First-principles data

Task: estimate the HSE06 result for Lu2NBr3 (space group C2/m, No. 12).
Answer: calculated least direct gap 3.30 eV and calculated band gap with spin-orbit coupling 2.87 eV

Task: estimate the HSE06 result for PbBaF6 (space group R-3, No. 148).
Answer: calculated least direct gap 5.51 eV, calculated band gap with spin-orbit coupling 5.37 eV and calculated least direct gap with spin-orbit coupling 5.51 eV

Q: What does r²SCAN+U give for WNi2O5 (space group P-1, No. 2)?
A: The calculated least direct gap is 2.91 eV.

Task: estimate the HSE06 result for WLuO4 (space group P2/c, No. 13).
Answer: calculated least direct gap 1.65 eV

Task: estimate the HSE06 result for Rb8Fe2O7 (space group P21/c).
Answer: calculated least direct gap 2.90 eV

Q: What does HSE06 give for Sn2PdNiTi2 (space group Pm, No. 6)?
A: The calculated least direct gap is 0.56 eV, the calculated band gap with spin-orbit coupling is 0.43 eV and the calculated least direct gap with spin-orbit coupling is 0.55 eV.

Q: What does r2SCAN give for BeMgSe2 (space group Cm, No. 8)?
A: The calculated least direct gap is 3.52 eV.

Task: estimate the r²SCANh result for RbPrO2 (space group R-3m) (remark: 4f levels left out).
Answer: calculated least direct gap 4.61 eV and calculated band gap with spin-orbit coupling 4.54 eV

Q: What does HSE06 give for Na3FeCO7P (space group P21/m, No. 11)?
A: The calculated least direct gap is 4.04 eV.

Q: What does HSE06 give for AlPr2LaN4 (space group Ima2, No. 46) (remark: 4f levels left out)?
A: The calculated least direct gap is 1.75 eV and the calculated band gap with spin-orbit coupling is 1.67 eV.

Q: What does HSE06 give for Na3Pb2PaTe6 (space group C2/m)?
A: The calculated least direct gap is 1.85 eV, the calculated band gap with spin-orbit coupling is 1.60 eV and the calculated least direct gap with spin-orbit coupling is 1.64 eV.

Task: estimate the HSE06 result for Na2Si3O7 (space group C2/c).
Answer: calculated least direct gap 6.82 eV and calculated band gap with spin-orbit coupling 6.82 eV

Task: estimate the HSE06 result for C8H12N6O6 (space group P21/c, No. 14).
Answer: calculated least direct gap 1.51 eV and calculated band gap with spin-orbit coupling 1.51 eV

Task: estimate the GW (G0W0@r²SCAN) result for InPO4 (space group Pnma, No. 62).
Answer: calculated least direct gap 6.22 eV, quasiparticle weight at valence top 0.80, quasiparticle weight at conduction bottom 0.85, calculated band gap with spin-orbit coupling 6.03 eV and calculated least direct gap with spin-orbit coupling 6.22 eV
Measurements on InPO4 (Cmcm) find a band gap of 3.8 eV.

Q: What does HSE06 give for MnPb2TlCl8 (space group P2/m, No. 10)?
A: The calculated least direct gap is 0.89 eV and the calculated band gap with spin-orbit coupling is 0.57 eV.

Q: What does HSE06 give for CaRbCsH4 (space group I4mm, No. 107)?
A: The calculated least direct gap is 4.19 eV and the calculated band gap with spin-orbit coupling is 4.18 eV.